Computed values

According to r²SCAN+rVV10 with HSE06 band edges, hexagonal MnAs(101̄1) on top of trigonal ZrS₂(0001) (remark: this method failed a lab check: a barrier's change between two metals on one substrate) has an E_c − E_F at the interface of 0.205 eV and an E_F − E_v at the interface of 1.47 eV. According to r2SCAN meta-GGA, ZrPt₈ (I4/mmm) has a N(E_F) including spin-orbit coupling of 0.90 per eV per atom and a spin-orbit-corrected cohesive energy E_coh of 5.72 eV per atom. According to HSE03+SOC, TiPdZnAl (F-43m) has a computed band-gap energy of 0.0 eV. According to r2SCAN meta-GGA, LaSc₄Mg₅ (P4/mmm) has a fractional change in magnetic moment per fractional change in volume of 1.27 and a bulk modulus (K) of 46.3 GPa. At the r²SCAN+rVV10 level, MnFeSe2 (P-4m2) shows a manganese electric field gradient (V_zz) of 3.79 ×10²¹ V/m², a η of the EFG at Mn of 0.11, a Mn quadrupolar coupling constant C_Q (absolute value) of 30.2 MHz, a highest-frequency Mn NQR line of 9.05 MHz, an iron electric field gradient (V_zz) of 10.8 ×10²¹ V/m² and a η of the EFG at Fe of 0.48. According to r²SCAN+U and HSE06, Ba₂MnTaO₆ (I4/mmm) has a centre of the most intense infrared absorption band of 234 cm^-1, a highest infrared intensity among the vibrational modes of 5353 km/mol, a ΣI_IR of 13056 km/mol and an ω_LO,max of 736 cm^-1. According to r²SCAN+rVV10 with HSE06 band edges, an interstitial H atom in YAgTe₂ (P4̄2₁m) (at the allowed chemical potentials that minimize its formation energy) has a formation energy at the VBM for charge state +1 of 1.32 eV, a formation energy at the VBM for charge state 0 of 2.09 eV and a formation energy at the VBM for charge state -1 of 2.64 eV. According to DFT (PBEsol), Be2Mg2Se3S (Cm) has a computed direct gap E_g,dir of 2.648 eV. At the evGW@r²SCAN level, AlSe (Pnnm) shows a strong optical absorption onset E_onset at 10 μm⁻¹ of 3.641 eV, a reflectance at 589 nm of 20.42 %, a 589 nm refractive index of 2.649, a 589 nm extinction coefficient of 0.000, a 193 nm refractive index of 2.905 and a 193 nm extinction coefficient of 2.090. At the r²SCAN+rVV10 level, CaYSb (I4/mmm) shows a DOS at the Fermi level of 0.54 per eV per atom. According to r2SCAN meta-GGA, Ba₂Te₂SeS (P1) (+2.4% biaxial strain in (001), no Poisson relaxation) has a lowest Γ-point phonon frequency excluding acoustic modes (imaginary reported as negative) of 31.30 cm^-1. At the HSE06 hybrid DFT level, SbNOF₆ (P1̄) shows a computed smallest direct band-gap energy E_g,dir of 5.16 eV.